compound  space group  method  electron polaron level below the CBM [eV]  E_ST (electron) [eV]  small electron polaron binding energy on a metal or metalloid site [eV]
NaBaLaWO6  Pnnn, orthorhombic  r2SCAN  1.07  0.24  0.24